Simulation summary

Task: estimate the r2SCAN result for AlRh<sub>4</sub>Mg<sub>2</sub>Ge (space group #123).
Answer: hull distance 0.0 meV per atom, E<sub>coh</sub> 4.88 eV atom⁻¹, Fermi-level density of states 0.19 per eV per atom, γ<sub>bare</sub> 3.52 mJ/(mol K²) and mass per unit volume 8.43 g/cc

Q: What does r2SCAN give for OsYbB<sub>2</sub> (space group #62)?
A: The hull distance is 0.0 meV per atom, the E<sub>coh</sub> is 6.19 eV atom⁻¹, the Fermi-level density of states is 0.22 per eV per atom, the γ<sub>bare</sub> is 2.08 mJ/(mol K²), the mass per unit volume is 13.32 g/cc and the formation energy per atom including spin-orbit coupling is -0.578 eV atom⁻¹.

Task: estimate the r2SCAN result for V<sub>2</sub>TiS<sub>4</sub> (space group #12).
Answer: hull distance 33 meV per atom, E<sub>coh</sub> 5.09 eV atom⁻¹, Fermi-level density of states 0.20 per eV per atom, γ<sub>bare</sub> 3.36 mJ/(mol K²) and mass per unit volume 3.86 g/cc

Task: estimate the r2SCAN result for Co1 In5 Nd1 (space group P4/mmm).
Answer: hull distance 4 meV per atom, Fermi-level density of states 0.32 per eV per atom, γ<sub>bare</sub> 5.32 mJ/(mol K²), mass per unit volume 8.13 g/cc and net moment of the non-4f electrons 0.00 μB per formula unit